Computed values

At the r2SCAN+rVV10 level, Cs2HgBr (space group Cmcm) shows a nearest-neighbour spacing d(Hg–Hg) of 3.00 Å and a nearest-neighbour Cs–Br distance of 3.56 Å.
At the r2SCAN+SOC level, n-type carriers in Al2BaSe4 (space group Cccm) shows a maximum PF/τ at room temperature with a Seebeck coefficient of at least 100 μV/K in magnitude of 3.5 ×10¹⁰ W/(m K² s).
At the r2SCAN level, AuLa3Mg3Pd2 (space group P-62m) shows an unscreened Drude plasma energy of 3.30 eV, a minimum unscreened ħω_p over polarizations of 2.73 eV, an energy of the lowest-lying plasmon of 10.37 eV, a −Re(ε)/Im(ε) at a wavelength of 633 nm of 0.67, a percentage of solar radiation absorbed by an opaque slab of 38 % and a visible light transmission (VLT) through a 10 nm film of 34 %.
According to r2SCAN, VCrC2 (space group R-3m) has an unsigned quadrupole coupling constant (QCC) of Cr of 6.85 MHz, a frequency of the uppermost Cr NQR line of 3.71 MHz, a V_zz at the C nucleus of 0.12 ×10²¹ V/m² and an EFG asymmetry (C) of 0.29.
At the r2SCAN level, CoFe14Ga (space group Cmmm) shows a magnetic moment per atom of 2.40 Bohr magnetons per atom.
At the HSE06 level, K3Se6U2 (space group R-3c) shows a computed band gap E_g of 1.26 eV.
According to r2SCAN, MgPd2Y (space group Fm-3m) (remark: metallic, and in good metals electrons carry most of the heat) has a B/G of 3.80, a longitudinal elastic wave velocity (v_l) of 4.26 km s⁻¹, a transverse acoustic velocity of 1.88 km s⁻¹, a mean sound velocity v_m of 2.12 km s⁻¹, a Debye temperature of 237 K and a minimum lattice thermal conductivity of 0.63 W/(m·K).
At the r2SCAN level, BaCaO12P4 (space group P21/c) shows a B/G of 1.65, a longitudinal elastic wave velocity (v_l) of 4.88 km s⁻¹, a transverse acoustic velocity of 2.83 km s⁻¹, a mean sound velocity v_m of 3.14 km s⁻¹, a Debye temperature of 386 K and a minimum lattice thermal conductivity of 1.0 W/(m·K).
At the r2SCAN+U+rVV10 level, Rb2Mn3Br8 (space group R-3m) shows a hole effective mass m_h* in the (001) plane of 1.9 m_0.
At the r2SCAN level, CGa3N3Si (space group P3m1) shows a computed minimum vertical gap between the valence and conduction bands of 2.66 eV.
According to r2SCAN+SOC, holes in Na2Sn(OH)6 (space group R-3) (remark: The holes are so heavy that they may hop rather than move in bands, which the calculation assumes) has a S at carrier concentration 1e+18 cm⁻³ and T = 600 K of 833 μV K⁻¹, a S at carrier concentration 1e+19 cm⁻³ and T = 600 K of 634 μV K⁻¹, a S at carrier concentration 1e+20 cm⁻³ and T = 600 K of 436 μV K⁻¹ and a S at carrier concentration 1e+21 cm⁻³ and T = 600 K of 234 μV K⁻¹.
According to HSE06, a Ca dopant on a Zr site neighboring a Ge dopant on a Zr site (CaZr–GeZr) in monoclinic zirconium(IV) oxide (space group P21/c) (remark: the host may rearrange around Ca_Zr–Ge_Zr(0)) has a metastable acceptor ionization energy (0/1-) of 1.72 eV and a metastable (0/1-) charge transition level below the CBM of 3.49 eV.
According to r2SCAN+SOC, hole-type charge carriers in BaNb2O4 (space group Pbcm) (remark: The undoped crystal's own electrons and holes change the coefficient by 10 μV/K or more up to 10¹⁸ per cm³ at 900 K, and the second set's often at heavier doping and lower temperature too. Those values hang on the gap, and on giving electrons and holes the same relaxation time. r2SCAN usually makes a gap too narrow) has a peak thermoelectric power factor per relaxation time at room temperature of 3.0 ×10¹⁰ W/(m K² s), a peak thermoelectric power factor per relaxation time at 600 K of 7.8 ×10¹⁰ W/(m K² s) and a peak thermoelectric power factor per relaxation time at 900 K of 14 ×10¹⁰ W/(m K² s).
At the r2SCAN level, Ca5MgS6 (space group C2/m) shows an effective mass of electrons of 0.44 m_0.
At the r2SCAN+rVV10 level, Bi3Se4(0001) grown on InGaZnO4(11-20) (remark: this method failed a lab check: work of separation) shows a work of separation of 0.448 J m-2.
At the r2SCAN level, Al24Pt9Sr4 (space group P-1) shows a density of states at the Fermi level with spin-orbit coupling of 0.30 per eV per atom.